DFT results

TaW7 (P4/mmm, tetragonal) | PBEsol with spin–orbit coupling | resistivity rise at 300 K 0.37 % per K | resistivity at 77 K 0.78 μΩ cm | resistivity of 8nm wire along best of three axes at 300 K 21 μΩ cm | current weighted mean free path at 300 K 24 nm | Drude lifetime at 300 K 23 fs | electronic thermal conductivity by Wiedemann Franz at 300 K 120 W/(m K)
Bi2FeMoO7 (101) (P4_1, tetragonal) | r2SCAN+rVV10 | surface energy 0.8 J/m²
FeCuSn4 (I4/mcm, tetragonal) | r2SCAN | electrons per atom (filled shells, Sn 5p) 2.6 | band centre from the Fermi level (filled shells, Sn 5p) -3.68 eV
orthorhombic PtSi(011)/hexagonal WC(10-10), coincidence cell 2 | r2SCAN+rVV10 | work of separation 2.68 J/m² | shortest distance across 1.82 Å | contact potential -0.441 eV
ScZn2Si (P4/mmm) | PET-OMat-S (machine-learned potential) | elastic constant C44 55.21 GPa | Poisson's ratio (Hill average) 0.250 | longitudinal speed of sound in a polycrystal 5.356 km/s | transverse speed of sound in a polycrystal 3.091 km/s | elastic Debye temperature 404.4 K
Cs2AgCaF6 (P4/mmm, tetragonal) | HSE06 | sizes of the largest moments within atomic spheres (Ag) 0.64 μB | sizes of the largest moments within atomic spheres (F) 0.10 μB
Rb3NpF7 (Cm, monoclinic) | r2SCAN+U | net magnetic moment 0.3 μB per atom
Cu3GaAl2Se6 (C2, monoclinic), Si dopant on an Al site (Si_{Al}), site 2a at 0 0.5 0 | HSE06 | transition level above valence band (+1/-1) 1.77 eV | transition level below conduction band (+1/-1) 0.14 eV
Ni3Bi2Se2 (C2/m) | r2SCAN | mean interband ε2 from 800 to 2500 nm 31
SrCa3Pd8 (R3m, rhombohedral) | r2SCAN | theoretical band gap 0.0 eV
ScRuCuIn (Pmmm, orthorhombic) | r2SCAN | reflectance (450 nm) 45 % | reflectance (550 nm) 48 % | reflectance (633 nm) 49 % | reflectance (650 nm) 50 %
In2Ga3As3S3 (Pmm2, orthorhombic) | r2SCAN+rVV10 (remark: without LO-TO splitting) | highest zone-center phonon frequency 373 cm⁻¹
Na2TlRhCl6 (R3) | r2SCAN+rVV10 shifted to the HSE06 gap | refractive index at long wavelengths 1.95 | electronic permittivity 3.79 | refractive index at 589 nm 2.04 | birefringence at long wavelengths 0.015 | birefringence at 589 nm 0.023 | Abbe number 12
Zr2Au3Al5 (Cmc2_1, orthorhombic) | r2SCAN | states at Fermi level with spin-orbit coupling 0.27 per eV per atom
Y4GeS3 (I4/mmm) | r2SCAN | unscreened plasma energy of free electrons 4.64 eV | least unscreened plasma energy over polarisations 4.41 eV | lowest plasmon 17.22 eV | sunlight absorbed by an opaque piece 53 % | daylight through a 10 nm film 54 % | width of hyperbolic range 0.00 eV
Rb2NbBr2I4 (C2/m, monoclinic), +0.5% uniaxial strain along [100] | SevenNet-0 (machine-learned potential) | volume 42 Å³ per atom
Ca3P6O6N8 (P-3), holes | HSE06 with spin–orbit coupling | Seebeck coefficient at 900 K (doping 1e+18 per cm³) 710 μV/K | Seebeck coefficient at 900 K (doping 1e+19 per cm³) 511 μV/K | Seebeck coefficient at 900 K (doping 1e+20 per cm³) 313 μV/K | Seebeck coefficient at 900 K (doping 1e+21 per cm³) 118 μV/K
orthorhombic NiSi(001)/cubic ScS(100) | r2SCAN+rVV10 | work of separation 1.62 J/m² | shortest distance across 2.37 Å | contact potential 1.73 eV
LaZr4S8 (R-3m, rhombohedral) | r2SCAN | interband ε2 (0.5 eV) 17 | interband ε2 (0.75 eV) 4.9 | interband ε2 (1 eV) 0.98 | interband ε2 (1.25 eV) 0.35 | interband ε2 (1.5 eV) 0.24 | interband ε2 (2 eV) 0.47
La2Pd3Al9 (C2/c) | r2SCAN | states at the Fermi level per eV per atom of its element (La 5d) 1.00 | states at the Fermi level per eV per atom of its element (La 4f) 0.083 | states at the Fermi level per eV per atom of its element (Pd 4d) 0.25 | states at the Fermi level per eV per atom of its element (Al 3p) 0.20
CaNiIr2Ga4 (R-3m) | r2SCAN | wavelength (dip in reflectance) 740 nm | reflectance (dip in reflectance) 56 %
Cs2Na2OIBr (I4mm, tetragonal) | r2SCAN (remark: doubtful) | hole mass (harmonic mean over directions) 2.279 m_e
CeOs4P12 (Im-3, cubic) | r2SCAN0 | spin moment of Ce 0.93 μB
BiF2Cl (001) (Cmcm, orthorhombic), 14.3 Å film | HSEsol (remark: doubtful: it includes the strain energy of another functional's geometry) | surface energy 0.3 J/m²